Simulation summary

compound & symmetry & method & remark & result \\
\hline
trigonal titanium aluminum nitride Ti6Al2N & P-3m1, trigonal & LDA & - & cell volume (Z = 1) 128.6 Å³ \\
orthorhombic barium calcium oxide BaCa3O4 & Cmmm, orthorhombic & PBEsol & - & cell volume 246.3 Å³; number of formula units Z 2; volume per atom 15.40 Å³ \\
trigonal GePTl & P3m1, trigonal & LDA & - & unit-cell volume 149.4 Å³; number of atoms in the cell 6 \\
Ta2Nb4InSb & Pmmm & r2SCAN & - & unit cell volume (Z = 1) 148.4 Å³ \\
orthorhombic GeNi3Si2 & Pmm2, orthorhombic & PBE & - & cell volume 147.6 Å³; number of atoms in the cell 12 \\
cubic NbO3Sr & - & LDA & - & unit cell volume 64.94 Å³; number of atoms in the cell 5 \\
tetragonal intermetallic NbCoAl2 & I-4m2, tetragonal & PBEsol & - & unit cell volume (Z = 2) 113.2 Å³ \\
triclinic C2FeN2S2 & P-1, triclinic & rVV10 & - & unit cell volume 109.3 Å³; number of formula units Z 1; volume per atom 15.62 Å³ \\
hexagonal ruthenium gold cadmium germanide Ru2Au2CdGe & P-6m2, hexagonal & PBE & - & volume of the unit cell 98.58 Å³; number of atoms in the cell 6 \\
CuAu-ordered AlAs2Ga & P-4m2, tetragonal & PBE & - & unit cell volume 94.66 Å³; number of formula units Z 1; volume per atom 23.66 Å³ \\
monoclinic barium strontium carbide BaSr3C8 & C2, monoclinic & LDA & doubtful: the cell isn't fully relaxed & volume of the unit cell (24 atoms) 459.0 Å³ \\
monoclinic C4H10CuIN2 & C2/m, monoclinic & r²SCAN+rVV10 & - & conventional cell volume (Z = 4) 696.2 Å³; volume per atom 9.670 Å³ \\
cubic nickel indium germanide Ni4InGe3 & Im-3m, cubic & HSE06 & - & volume of the conventional unit cell 210.7 Å³; number of atoms in the cell 16; volume per atom 13.17 Å³ \\
monoclinic vanadium tantalum niobium carbide V2TaNb2C5 & C2/m, monoclinic & PBEsol & - & conventional cell volume 203.9 Å³; number of formula units Z 2 \\
monoclinic chromium iron phosphide CrFe15P64 & C2, monoclinic & r2SCAN & - & conventional cell volume (160 atoms) 2269 Å³ \\
cubic ruthenium silicide RuSi2 & Fm-3m, cubic & AM05 & - & cell volume V 177.8 Å³; number of formula units Z 4 \\
cubic intermetallic V6PdPt & Pm-3, cubic & r2SCAN & - & cell volume (Z = 1) 110.3 Å³ \\
rhombohedral gadolinium copper oxide GdCuO2 & R-3m, rhombohedral & HSE06 & - & volume of the conventional unit cell (hexagonal axes, 12 atoms) 193.2 Å³ \\
tetragonal HLaSiZr & P4/nmm, tetragonal & r2SCAN & - & volume of the unit cell 158.6 Å³; number of formula units Z 2 \\
infinite-layer CaFeO2 & P4/mmm, tetragonal & r²SCAN+U & - & unit-cell volume 49.60 Å³; number of formula units Z 1; volume per atom 12.40 Å³ \\
Zr6C5O & C2/m & HISS & - & unit cell volume 304.6 Å³; number of formula units Z 2; volume per atom 12.69 Å³ \\
Pt2Si & Pnma & r2SCAN & - & cell volume 175.9 Å³; number of atoms in the cell 12 \\
monoclinic intermetallic Ni6Zn3In & P21/m, monoclinic & r²SCAN+rVV10 & - & volume of the conventional unit cell 237.4 Å³; number of formula units Z 2 \\
tetragonal lithium thallium aluminum selenide Li2TlAlSe4 & I-4, tetragonal & PET-OMAD-S (machine-learned potential) & - & unit-cell volume (Z = 2) 396.2 Å³ \\